Simulation summary

With PBE, we obtain for HfTiZr2O8 (C222) a conventional cell volume of 330.0 Å³ and a number of formula units Z of 2.

Calculations on Ca2MnTaO6 (P21/m, monoclinic) with PBEsol yield a conventional cell volume (20 atoms) of 230.8 Å³.

Calculations on Ca3AsCl3 (Pm-3m, cubic) with r²SCAN yield a conventional cell volume (7 atoms) of 189.6 Å³ and a volume per atom of 27.08 Å³.

Calculations on wurtzite boron monophosphide (P63mc, hexagonal) with LDA yield a conventional cell volume (Z = 2) of 45.36 Å³.

With r²SCAN, we obtain for Co3Ni5 (Cmmm, orthorhombic) a conventional cell volume of 169.9 Å³ and a number of atoms in the cell of 16.

With PBEsol, we obtain for Cu5FCl4 (I4/mmm, tetragonal) a conventional cell volume of 311.9 Å³ and a number of atoms in the cell of 20.

Calculations on MoFe2Pt (I-4m2) with r²SCAN (remark: doubtful) yield a conventional cell volume (8 atoms) of 108.7 Å³ and a volume per atom of 13.59 Å³.

Calculations on Mg5ZnO6 (Cmmm, orthorhombic) with r²SCAN yield a conventional cell volume (Z = 2) of 223.9 Å³.